DFT results

IrPTe (P2_13), at 600 K | r²SCAN | phonon thermal conductivity (κ_ph) 18 W/(m·K) | lattice thermal conductivity κ_pure of isotopically pure material 19 W/(m·K) | lattice thermal conductivity at a grain size of 100 nm 9.8 W/(m·K) | phononic thermal diffusivity 8.3 mm²/s | volumetric specific heat at constant volume 2.17 MJ/(m³ K) | anharmonic linewidth/frequency (heat-capacity-weighted, %) 0.47
La3AsO3 (C2/m), at 600 K | r²SCAN | κ_lat (a axis) 1.2 W/(m·K) | b-axis lattice thermal conductivity 2.1 W/(m·K) | lattice thermal conductivity along the c axis 1.1 W/(m·K)
CdGaSbSe (R3m), at 600 K | r²SCAN+rVV10 | phonon thermal conductivity (κ_ph) 3.7 W/(m·K) | lattice thermal conductivity κ_pure of isotopically pure material 3.7 W/(m·K) | lattice thermal conductivity at a grain size of 100 nm 2.3 W/(m·K) | phononic thermal diffusivity 2.6 mm²/s | volumetric specific heat at constant volume 1.44 MJ/(m³ K) | anharmonic linewidth/frequency (heat-capacity-weighted, %) 3.5
IrIn3 (Pnma), at 600 K | r²SCAN (remark: metallic, and in good metals electrons carry most of the heat; the lattice part leaves out scattering by electrons, so may be too high) | phonon thermal conductivity (κ_ph) 1.1 W/(m·K) | lattice thermal conductivity κ_pure of isotopically pure material 1.1 W/(m·K) | lattice thermal conductivity at a grain size of 100 nm 0.93 W/(m·K) | phononic thermal diffusivity 0.56 mm²/s | volumetric specific heat at constant volume 1.97 MJ/(m³ K) | anharmonic linewidth/frequency (heat-capacity-weighted, %) 5.1
FeO (iron monoxide) (C2/c), at 300 K | r²SCAN+U | phonon thermal conductivity (κ_ph) 9.9 W/(m·K) | lattice thermal conductivity κ_pure of isotopically pure material 9.9 W/(m·K) | lattice thermal conductivity at a grain size of 100 nm 7.0 W/(m·K) | phononic thermal diffusivity 2.9 mm²/s | volumetric specific heat at constant volume 3.39 MJ/(m³ K) | anharmonic linewidth/frequency (heat-capacity-weighted, %) 3.4; vs experimental value: FeO (wustite, Fm-3m): thermal conductivity = 10 W/(m K) (296 K)
CaAl2P2 (P6_3/mmc), at 600 K | r²SCAN | κ_lat (a axis) 8.5 W/(m·K) | b-axis lattice thermal conductivity 8.5 W/(m·K) | lattice thermal conductivity along the c axis 5.7 W/(m·K)
Gd2W2O9 (P-1), at 600 K | r²SCAN | κ_lat (a axis) 1.7 W/(m·K) | b-axis lattice thermal conductivity 1.6 W/(m·K) | lattice thermal conductivity along the c axis 1.5 W/(m·K)
CoMnSeO6 (C2/c), at 300 K | r²SCAN+U | phonon thermal conductivity (κ_ph) 19 W/(m·K) | lattice thermal conductivity κ_pure of isotopically pure material 19 W/(m·K) | lattice thermal conductivity at a grain size of 100 nm 12 W/(m·K) | phononic thermal diffusivity 6.3 mm²/s | volumetric specific heat at constant volume 3.01 MJ/(m³ K) | anharmonic linewidth/frequency (heat-capacity-weighted, %) 0.76
TaNiGa (F-43m), at 600 K | r²SCAN | phonon thermal conductivity (κ_ph) 13 W/(m·K) | lattice thermal conductivity κ_pure of isotopically pure material 13 W/(m·K) | lattice thermal conductivity at a grain size of 100 nm 6.6 W/(m·K) | phononic thermal diffusivity 4.9 mm²/s | volumetric specific heat at constant volume 2.63 MJ/(m³ K) | anharmonic linewidth/frequency (heat-capacity-weighted, %) 1.1
TaNbO2N2 (C2/m), at 600 K | r²SCAN | κ_lat (a axis) 3.4 W/(m·K) | b-axis lattice thermal conductivity 5.9 W/(m·K) | lattice thermal conductivity along the c axis 3.2 W/(m·K)
Ag2As2Se5 (C2/m), at 300 K | r²SCAN+rVV10 (remark: metallic, and in good metals electrons carry most of the heat; the lattice part leaves out scattering by electrons, so may be too high) | phonon thermal conductivity (κ_ph) 0.93 W/(m·K) | lattice thermal conductivity κ_pure of isotopically pure material 0.94 W/(m·K) | lattice thermal conductivity at a grain size of 100 nm 0.80 W/(m·K) | phononic thermal diffusivity 0.60 mm²/s | volumetric specific heat at constant volume 1.56 MJ/(m³ K) | anharmonic linewidth/frequency (heat-capacity-weighted, %) 5.7
Sr2MnGaO5 (Ima2), at 600 K | r²SCAN+U | κ_lat (a axis) 1.8 W/(m·K) | b-axis lattice thermal conductivity 2.1 W/(m·K) | lattice thermal conductivity along the c axis 2.4 W/(m·K)
ordered CuIn0.5Ga0.5S2 (I-4), at 600 K | r²SCAN | κ_lat (a axis) 3.5 W/(m·K) | b-axis lattice thermal conductivity 3.5 W/(m·K) | lattice thermal conductivity along the c axis 3.3 W/(m·K)
TbInO3 (terbium indate) (P6_3cm), at 600 K | r²SCAN | κ_lat (a axis) 5.9 W/(m·K) | b-axis lattice thermal conductivity 5.9 W/(m·K) | lattice thermal conductivity along the c axis 6.7 W/(m·K)
CuAu-ordered copper indium disulfide, at 300 K | r²SCAN | phonon thermal conductivity (κ_ph) 9.2 W/(m·K) | lattice thermal conductivity κ_pure of isotopically pure material 9.3 W/(m·K) | lattice thermal conductivity at a grain size of 100 nm 4.1 W/(m·K) | phononic thermal diffusivity 5.2 mm²/s | volumetric specific heat at constant volume 1.79 MJ/(m³ K) | anharmonic linewidth/frequency (heat-capacity-weighted, %) 1.8; vs experimental value: CuInS2 (chalcopyrite, I-42d): thermal conductivity = 0.037 W/(cm K)
Zn2MnO4 (P4322), at 300 K | r²SCAN+U | κ_lat (a axis) 12 W/(m·K) | b-axis lattice thermal conductivity 12 W/(m·K) | lattice thermal conductivity along the c axis 13 W/(m·K)
Ni2HfSnO6 (R3), at 300 K | r²SCAN+U | κ_lat (a axis) 13 W/(m·K) | b-axis lattice thermal conductivity 13 W/(m·K) | lattice thermal conductivity along the c axis 15 W/(m·K)
Cs2Ge2S5 (C2/c), at 300 K | r²SCAN+rVV10 | κ_lat (a axis) 0.41 W/(m·K) | b-axis lattice thermal conductivity 0.35 W/(m·K) | lattice thermal conductivity along the c axis 0.40 W/(m·K)
defect chalcopyrite magnesium gallium selenide, at 300 K | r²SCAN+rVV10 | κ_lat (a axis) 5.7 W/(m·K) | b-axis lattice thermal conductivity 5.7 W/(m·K) | lattice thermal conductivity along the c axis 8.5 W/(m·K)
LiCaGaN2 (P2_1/c), at 300 K | r²SCAN | phonon thermal conductivity (κ_ph) 8.1 W/(m·K) | lattice thermal conductivity κ_pure of isotopically pure material 8.2 W/(m·K) | lattice thermal conductivity at a grain size of 100 nm 5.0 W/(m·K) | phononic thermal diffusivity 3.0 mm²/s | volumetric specific heat at constant volume 2.70 MJ/(m³ K) | anharmonic linewidth/frequency (heat-capacity-weighted, %) 1.7
Sr2CaO3 (P-3m1), at 300 K | r²SCAN | phonon thermal conductivity (κ_ph) 7.5 W/(m·K) | lattice thermal conductivity κ_pure of isotopically pure material 7.6 W/(m·K) | lattice thermal conductivity at a grain size of 100 nm 4.9 W/(m·K) | phononic thermal diffusivity 3.3 mm²/s | volumetric specific heat at constant volume 2.28 MJ/(m³ K) | anharmonic linewidth/frequency (heat-capacity-weighted, %) 2.6
L12 Ni3Cu, at 600 K | r²SCAN (remark: metallic, and in good metals electrons carry most of the heat; by PBEsol, their part is 320 W/(m K) at 300 K; the lattice part leaves out scattering by electrons, so may be too high) | phonon thermal conductivity (κ_ph) 11 W/(m·K) | lattice thermal conductivity κ_pure of isotopically pure material 11 W/(m·K) | lattice thermal conductivity at a grain size of 100 nm 9.7 W/(m·K) | phononic thermal diffusivity 2.9 mm²/s | volumetric specific heat at constant volume 3.79 MJ/(m³ K) | anharmonic linewidth/frequency (heat-capacity-weighted, %) 1.9
SmMoO4F (P2_1/c), at 600 K | r²SCAN | phonon thermal conductivity (κ_ph) 1.2 W/(m·K) | lattice thermal conductivity κ_pure of isotopically pure material 1.2 W/(m·K) | lattice thermal conductivity at a grain size of 100 nm 1.1 W/(m·K) | phononic thermal diffusivity 0.48 mm²/s | volumetric specific heat at constant volume 2.58 MJ/(m³ K) | anharmonic linewidth/frequency (heat-capacity-weighted, %) 8.0
Ba2MnTeO6 (Fm-3m), at 600 K | r²SCAN+U | phonon thermal conductivity (κ_ph) 2.8 W/(m·K) | lattice thermal conductivity κ_pure of isotopically pure material 2.8 W/(m·K) | lattice thermal conductivity at a grain size of 100 nm 2.3 W/(m·K) | phononic thermal diffusivity 0.99 mm²/s | volumetric specific heat at constant volume 2.81 MJ/(m³ K) | anharmonic linewidth/frequency (heat-capacity-weighted, %) 3.6
CuRhSnSe4 (Imma), at 600 K | r²SCAN | κ_lat (a axis) 2.2 W/(m·K) | b-axis lattice thermal conductivity 2.5 W/(m·K) | lattice thermal conductivity along the c axis 2.3 W/(m·K)
BiInO4 (P2/c), at 300 K | r²SCAN | κ_lat (a axis) 12 W/(m·K) | b-axis lattice thermal conductivity 9.2 W/(m·K) | lattice thermal conductivity along the c axis 13 W/(m·K)
Bi3CoO7 (Ama2), at 300 K | r²SCAN+U | phonon thermal conductivity (κ_ph) 2.1 W/(m·K) | lattice thermal conductivity κ_pure of isotopically pure material 2.1 W/(m·K) | lattice thermal conductivity at a grain size of 100 nm 1.7 W/(m·K) | phononic thermal diffusivity 0.84 mm²/s | volumetric specific heat at constant volume 2.56 MJ/(m³ K) | anharmonic linewidth/frequency (heat-capacity-weighted, %) 3.5
ZnInCrS4 (Imma), at 600 K | r²SCAN | phonon thermal conductivity (κ_ph) 3.8 W/(m·K) | lattice thermal conductivity κ_pure of isotopically pure material 3.9 W/(m·K) | lattice thermal conductivity at a grain size of 100 nm 2.3 W/(m·K) | phononic thermal diffusivity 1.9 mm²/s | volumetric specific heat at constant volume 2.05 MJ/(m³ K) | anharmonic linewidth/frequency (heat-capacity-weighted, %) 3.1
ZnInGaTe4 (I-4), at 600 K | r²SCAN+rVV10 | κ_lat (a axis) 1.9 W/(m·K) | b-axis lattice thermal conductivity 1.9 W/(m·K) | lattice thermal conductivity along the c axis 2.2 W/(m·K)
Zr2FeNiSb2 (R3m), at 600 K | r²SCAN | κ_lat (a axis) 7.7 W/(m·K) | b-axis lattice thermal conductivity 7.7 W/(m·K) | lattice thermal conductivity along the c axis 7.9 W/(m·K)
Rb2SiAs2 (Ibam), at 300 K | r²SCAN+rVV10 | phonon thermal conductivity (κ_ph) 1.5 W/(m·K) | lattice thermal conductivity κ_pure of isotopically pure material 1.5 W/(m·K) | lattice thermal conductivity at a grain size of 100 nm 1.2 W/(m·K) | phononic thermal diffusivity 1.2 mm²/s | volumetric specific heat at constant volume 1.23 MJ/(m³ K) | anharmonic linewidth/frequency (heat-capacity-weighted, %) 2.6
danburite (CaSi2B2O8), at 300 K | r²SCAN | κ_lat (a axis) 7.7 W/(m·K) | b-axis lattice thermal conductivity 6.8 W/(m·K) | lattice thermal conductivity along the c axis 6.3 W/(m·K)